* WRu2Cu (Pmmm): r²SCAN volume of the unit cell 54.87 Å³, number of formula units Z 1
* YScAg2 (P4/mmm): HSE volume of the conventional unit cell (Z = 1) 88.53 Å³
* Eu3InO (Pm-3m): r²SCAN conventional cell volume (Z = 1) 128.0 Å³, volume per atom 25.60 Å³
* CrS (P63/mmc): DFT-LDA (remark: not the ground state; doubtful: it relaxed to a cell whose proportions differ from the given one's by over 8%) unit cell volume (4 atoms) 47.63 Å³, volume per atom 11.91 Å³
* MgCoO2 (P3m1): rigid-ion Morse (force field) (remark: not the ground state) unit-cell volume 48.09 Å³, number of formula units Z 1
* Sn5Si7 (P3m1): MACE-MPA-0 (machine-learned potential) cell volume V (12 atoms) 315.8 Å³, volume per atom 26.31 Å³
* Cd2ZnS3 (P3m1): Stillinger-Weber (force field) conventional cell volume 137.9 Å³, number of formula units Z 1
* PbGe2Si5 (Pmm2): r²SCAN conventional cell volume (Z = 1) 182.6 Å³
* GdScVB6 (Pmma): GGA-PBE conventional cell volume 182.0 Å³, number of formula units Z 2, volume per atom 10.11 Å³
* Ti5Si (R32): HSE12s cell volume (hexagonal axes, 18 atoms) 288.9 Å³, volume per atom 16.05 Å³
* Nb2PtLi3 (Pmm2): r²SCAN volume of the unit cell 96.43 Å³, number of atoms in the cell 6, volume per atom 16.07 Å³
* Li2Ga2Se3Te (C2): HSE volume of the unit cell 398.8 Å³, number of formula units Z 2, volume per atom 24.93 Å³
* FeMnNi (Fmm2): GGA-PBE cell volume (12 atoms) 132.6 Å³
* Ni2ZrSb (Fm-3m): r²SCAN volume of the conventional unit cell (Z = 4) 246.2 Å³
* Fe4S3 (R3c): r²SCAN+rVV10 unit-cell volume (hexagonal axes, Z = 6) 709.0 Å³, volume per atom 16.88 Å³
* Mg5Zn2Se7 (P3m1): r²SCAN+rVV10 conventional cell volume 297.5 Å³, number of atoms in the cell 14, volume per atom 21.25 Å³
* CdAlSbSe (Pca2_1): r²SCAN+rVV10 unit cell volume 455.8 Å³, number of formula units Z 4
* Sn(SO4)2 (C2/m): r²SCAN+rVV10 cell volume V 283.8 Å³, number of atoms in the cell 22, volume per atom 12.90 Å³
* NbWS3Se (P3m1): GFN1-xTB (tight binding) (remark: doubtful: it relaxed to a cell whose proportions differ from the given one's by over 8%) unit cell volume (Z = 1) 102.2 Å³
* ordered Hf0.75Zr0.25O2 (Pm-3m): GGA-PBEsol cell volume 127.9 Å³, number of atoms in the cell 12
* Cs5Sc4O8 (Cmmm): r²SCAN+rVV10 unit-cell volume (Z = 2) 878.9 Å³
* Ca3Ag3AsP2 (P-62m): r²SCAN+D3(BJ) unit cell volume 358.6 Å³, number of atoms in the cell 18
* Cs9Mn5F24 (P4/mmm): r²SCAN+U cell volume (Z = 1) 737.2 Å³
* LiMgGa (P-62m): GGA-PBEsol cell volume V 157.7 Å³, number of formula units Z 3
* Pr4Sc3Ni3 (P6_3mc): r²SCAN conventional cell volume (Z = 2) 478.6 Å³
* K2CaZrSe4 (P2/m): r²SCAN unit cell volume 224.6 Å³, number of atoms in the cell 8
* MoRu (Pm-3m): DFT-LDA unit-cell volume (Z = 1) 28.47 Å³
* GaB4N3As2 (Cm): rev-vdW-DF2 unit cell volume 269.7 Å³, number of formula units Z 2, volume per atom 13.49 Å³
* YAg2In4 (P4/mmm): GGA-PBEsol cell volume V 157.7 Å³, number of atoms in the cell 7
* SnGe4Si (P3m1): PET-MAD-S 1.6 (machine-learned potential) unit cell volume (6 atoms) 146.4 Å³, volume per atom 24.39 Å³
* Dy2NiB6 (P4/mbm): GGA-PBE cell volume 192.4 Å³, number of formula units Z 2
* Ni2PtPd (P4/mmm): EAM (force field) conventional cell volume 51.05 Å³, number of formula units Z 1, volume per atom 12.76 Å³